Computed values

hexagonal ZrO / r2SCAN / volume of the conventional unit cell (6 atoms): 77.22 Å³
AgIr(SO4)2 [C2/m] / r2SCANh / unit cell volume (24 atoms): 300.2 Å³
monoclinic YbFe₂O₄ [#12] / PBEsol / unit cell volume: 164.5 Å³ / number of atoms in the cell: 14
trigonal Li₃NbO₄ [#152] / r2SCAN / unit cell volume (24 atoms): 221.5 Å³
CsLi2TeI [I4mm] / r2SCAN+rVV10 / unit-cell volume: 330.0 Å³ / number of atoms in the cell: 10
chalcopyrite AgAlSe₂ [#122] / r2SCAN / volume of the unit cell: 393.1 Å³ / number of atoms in the cell: 16
orthorhombic Li₄Ba₃Sb₄ [#71] / r2SCAN+rVV10 / unit cell volume (Z = 2): 628.5 Å³
Gd2SiMoO8 [I-4] / CHGNet 0.3.0 (machine-learned potential) / volume of the unit cell (24 atoms): 297.8 Å³ / volume per atom: 12.41 Å³
beta-Ba₂TiO₄ / AM05 / volume of the conventional unit cell (28 atoms): 492.5 Å³
rhombohedral GaAl₇ [#166] / LDA / unit-cell volume (hexagonal axes): 387.6 Å³ / number of formula units Z: 3
tetragonal Rh₅Pd₂Zn [#139] / MACE-MPA-0 (machine-learned potential) / conventional cell volume: 230.9 Å³ / number of atoms in the cell: 16
cubic LaYPtPd [#216] / PET-OMat-S (machine-learned potential) / unit cell volume: 372.3 Å³ / number of formula units Z: 4